Computed values

At the r2SCAN+rVV10 level, K2YNpSe4 [P2/m] shows a unit cell volume of 235.5 Å³ and a number of formula units Z of 1.
At the DFT-PBEsol level, Pd$_{3}$Ir$_{2}$NiSi$_{3}$ [Pm] shows a cell volume (Z = 1) of 120.7 Å³.